Calculated properties

Sc$_4$In$_2$YLaTe$_4$ (I4mm, #107) was studied in AM05, where its conventional cell volume equals 628.0 Å³ and its number of formula units Z equals 2. Within vdW-DF3-opt2, Sn$_2$CdBa$_3$O$_8$ (Pm, #6) is found to have a volume of the conventional unit cell of 225.7 Å³ and a number of formula units Z of 1. Within r2SCAN, Ga$_4$RhLaGe$_2$ (P4/mmm, #123) is found to have a volume of the unit cell of 152.0 Å³ and a number of atoms in the cell of 8. CuIr$_4$ (I4/m, #87) was studied in r2SCAN, where its volume of the conventional unit cell (Z = 2) equals 137.6 Å³. C6H7ClO4S (P212121) was studied in r²SCAN+rVV10, where its cell volume V (Z = 4) equals 770.6 Å³. Mg3Cd2ZnS6 (P-4m2) was studied in HSE06, where its unit cell volume (12 atoms) equals 276.9 Å³ and its volume per atom equals 23.08 Å³. Within LDA, ZnSe (P4/nmm, #129) is found to have a cell volume (4 atoms) of 83.49 Å³. Mg$_2$CaSb$_2$ (P-3m1, #164) was studied in PBEsol, where its volume of the conventional unit cell equals 139.3 Å³ and its number of atoms in the cell equals 5. Within PBEsol, MoCrN$_2$ (Pmm2, #25) is found to have a volume of the conventional unit cell (4 atoms) of 35.68 Å³. Na$_2$LiH$_6$ (P-62m, #189) was studied in PET-OMat-S (machine-learned potential), where its volume of the unit cell (9 atoms) equals 90.11 Å³. Within MACE-MPA-0 (machine-learned potential), Zn$_4$SO$_3$ (P3m1, #156) is found to have a cell volume (Z = 1) of 113.1 Å³. BaZn2CTe (P3m1) was studied in PET-MAD-S 1.6 (machine-learned potential), where its cell volume equals 110.9 Å³, its number of atoms in the cell equals 5 and its volume per atom equals 22.18 Å³. Within GFN1-xTB (tight binding), zinc-blende AlP is found to have a cell volume of 172.1 Å³ and a number of formula units Z of 4. Zn$_2$Fe$_6$CN (Amm2, #38) was studied in r2SCAN, where its cell volume V equals 224.4 Å³ and its number of atoms in the cell equals 20. Tb2Co21C6 (Fm-3m) was studied in PBE, where its unit cell volume (116 atoms) equals 1174 Å³. Within PET-MAD-S 1.6 (machine-learned potential), Al$_2$InSc$_3$N$_6$ (C2, #5) is found to have a volume of the conventional unit cell of 251.9 Å³ and a number of atoms in the cell of 24. Within PBEsol, ordered Al$_{0.25}$In$_{0.75}$S (Pm, #6) is found to have a unit cell volume (8 atoms) of 179.1 Å³ and a volume per atom of 22.39 Å³. Within PET-OMat-S (machine-learned potential), CoW$_3$Mo$_2$Ta$_6$ (Immm, #71) is found to have a cell volume of 398.4 Å³ and a number of atoms in the cell of 24. Within r²SCAN+rVV10, Sr2ZnAs2 (P-6m2) is found to have a unit-cell volume of 136.0 Å³, a number of formula units Z of 1 and a volume per atom of 27.19 Å³. Within PBEsol, BeLi$_2$SiTe$_4$ (Fmm2, #42) is found to have a unit cell volume of 850.8 Å³ and a number of atoms in the cell of 32. Within PET-OMat-S (machine-learned potential), A-site-ordered perovskite Co$_2$LaBaO$_6$ is found to have a cell volume of 120.5 Å³ and a number of atoms in the cell of 10. Within r2SCAN, BeBaS$_2$ (Ama2, #40) is found to have a cell volume V (Z = 4) of 391.0 Å³. Mn$_4$PdCo$_3$ (Im-3m, #229) was studied in r2SCAN, where its unit-cell volume equals 199.4 Å³ and its number of atoms in the cell equals 16. Within LDA, HgCd$_3$Te$_4$ (Pmm2, #25) is found to have a unit cell volume of 261.8 Å³ and a number of formula units Z of 1. Ba2Gd2Co6Si6I (I4/mmm) was studied in r2SCAN, where its volume of the unit cell (34 atoms) equals 630.4 Å³. CoMn$_3$Hf$_2$ (R-3m, #166) was studied in LDA (remark: doubtful), where its conventional cell volume (hexagonal axes) equals 234.1 Å³ and its number of atoms in the cell equals 18. TaNb3P8 (P1) was studied in PBEsol, where its unit-cell volume equals 187.4 Å³ and its number of formula units Z equals 1. Within HSE06, half-Heusler HfRhSb (F-43m) is found to have a volume of the unit cell (12 atoms) of 244.0 Å³. Within PBEsol, GaAl5As6 (Pmm2) is found to have a volume of the unit cell of 274.7 Å³ and a number of formula units Z of 1. Within LDA, ZrSiS (P4/nmm, #129) is found to have a unit cell volume of 97.56 Å³, a number of atoms in the cell of 6 and a volume per atom of 16.26 Å³. Ni$_6$Ge$_2$B (P-62m, #189) was studied in r2SCAN, where its cell volume (Z = 1) equals 95.76 Å³. Within r2SCAN, SnAg$_2$Li (P4/mmm, #123) is found to have a unit cell volume of 72.84 Å³ and a number of formula units Z of 1.